Computed values

With PET-OMat-S (machine-learned potential), we obtain for TiMnSb [P4/nmm] a volume of the conventional unit cell of 104.4 Å³ and a number of atoms in the cell of 6.
With r²SCAN+U, we obtain for NaNpMo$_2$O$_8$ [I-4, no. 82] a volume of the conventional unit cell (24 atoms) of 322.3 Å³.
Calculations on GdGaF$_6$ [Fm-3m, no. 225] with r²SCAN yield a volume of the conventional unit cell of 553.0 Å³, a number of atoms in the cell of 32 and a volume per atom of 17.28 Å³.
With vdW-DF-cx, we obtain for SrNiIn [Pnma, no. 62] a volume of the conventional unit cell of 266.1 Å³ and a number of formula units Z of 4.
Calculations on RuAl$_5$ [Amm2, no. 38] with PBEsol yield a volume of the conventional unit cell of 180.0 Å³ and a number of atoms in the cell of 12.
With r²SCAN, we obtain for FeMnCo$_2$Pd$_8$ [P-31m, no. 162] a volume of the conventional unit cell of 170.9 Å³, a number of formula units Z of 1 and a volume per atom of 14.24 Å³.
With PET-MAD-S 1.6 (machine-learned potential), we obtain for TiTaRuAl [Pmmm, no. 47] (remark: doubtful: it relaxed to a cell whose proportions differ from the given one's by over 8%) a volume of the conventional unit cell of 61.37 Å³, a number of atoms in the cell of 4 and a volume per atom of 15.34 Å³.
With PBEsol, we obtain for Cu$_2$BiScSe$_4$ [I-42m, no. 121] a volume of the conventional unit cell of 404.1 Å³, a number of formula units Z of 2 and a volume per atom of 25.26 Å³.
With r²SCAN+rVV10, we obtain for Cs2BiS2 [Pc] a volume of the conventional unit cell of 767.8 Å³ and a number of atoms in the cell of 20.
With HISS, we obtain for VCo [Pm-3m] a volume of the conventional unit cell (2 atoms) of 25.18 Å³.
With r²SCAN+rVV10, we obtain for K$_2$SnAs$_2$ [Ibam, no. 72] a volume of the conventional unit cell (Z = 4) of 662.6 Å³.
Calculations on Cr$_3$FeO$_6$ [R3, no. 146] with MACE-MPA-0 (machine-learned potential) yield a volume of the conventional unit cell (hexagonal axes) of 309.5 Å³ and a number of atoms in the cell of 30.
With r²SCAN, we obtain for AcCm3(PO4)4 [Cm] a volume of the conventional unit cell of 644.2 Å³ and a number of atoms in the cell of 48.
With HSE06, we obtain for LaYO$_3$ [C2, no. 5] a volume of the conventional unit cell (Z = 16) of 1321 Å³.
With HSE12s, we obtain for InSb [Cmcm, no. 63] a volume of the conventional unit cell of 678.4 Å³ and a number of formula units Z of 12.
With r²SCAN, we obtain for ZrRhGa [P-62m] a volume of the conventional unit cell of 151.8 Å³, a number of formula units Z of 3 and a volume per atom of 16.87 Å³.
With SCAN, we obtain for L21 Pd$_2$ZrAl a volume of the conventional unit cell of 261.8 Å³ and a number of formula units Z of 4.
With PBE+U, we obtain for cubic Na$_2$MoO$_4$ a volume of the conventional unit cell of 784.6 Å³, a number of formula units Z of 8 and a volume per atom of 14.01 Å³.
With PBE, we obtain for K3W2OBr10 [I4/mmm] a volume of the conventional unit cell (32 atoms) of 1045 Å³.
Calculations on Al$_2$NiSi [P6$_3$/mmc, no. 194] with MACE-MPA-0 (machine-learned potential) yield a volume of the conventional unit cell of 113.1 Å³, a number of atoms in the cell of 8 and a volume per atom of 14.14 Å³.
With r²SCAN+rVV10, we obtain for C$_7$H$_{12}$O$_2$ [P2$_1$, no. 4] a volume of the conventional unit cell of 338.9 Å³, a number of formula units Z of 2 and a volume per atom of 8.070 Å³.
Calculations on NiAuTe$_4$ [P2/m, no. 10] with r²SCAN+rVV10 yield a volume of the conventional unit cell of 149.4 Å³ and a number of formula units Z of 1.
With PET-MAD-S 1.6 (machine-learned potential), we obtain for KAgSnF$_6$ [F-43m, no. 216] a volume of the conventional unit cell of 665.4 Å³, a number of atoms in the cell of 36 and a volume per atom of 18.48 Å³.
Calculations on CdIn$_2$ [Fm-3m, no. 225] with BLYP+SOC yield a volume of the conventional unit cell of 388.9 Å³, a number of atoms in the cell of 12 and a volume per atom of 32.41 Å³.
Calculations on In4CaSrP4 [P-3m1, trigonal] with HSEsol yield a volume of the conventional unit cell of 247.8 Å³, a number of atoms in the cell of 10 and a volume per atom of 24.78 Å³.
With r²SCAN, we obtain for Sc2MgPt4In [P4/mmm] a volume of the conventional unit cell of 136.8 Å³ and a number of formula units Z of 1.
With optPBE-vdW, we obtain for Re$_4$CoNiSn$_6$ [Immm, no. 71] a volume of the conventional unit cell (Z = 2) of 478.8 Å³ and a volume per atom of 19.95 Å³.
Calculations on GaAl$_3$O$_6$ [R-3, no. 148] with LDA yield a volume of the conventional unit cell (hexagonal axes, 30 atoms) of 272.9 Å³.
Calculations on ReSSe [P3m1, no. 156] with r²SCAN+D3(BJ) yield a volume of the conventional unit cell of 172.9 Å³ and a number of atoms in the cell of 9.
Calculations on MgSnP2 [I-42d] with r²SCAN yield a volume of the conventional unit cell of 399.0 Å³ and a number of formula units Z of 4.
With PET-OMat-S (machine-learned potential), we obtain for W$_2$CrMoO$_{12}$ [Imm2, no. 44] a volume of the conventional unit cell of 449.4 Å³, a number of formula units Z of 2 and a volume per atom of 14.04 Å³.
With r²SCAN, we obtain for ThB4 [P4/mbm] a volume of the conventional unit cell (Z = 4) of 217.2 Å³.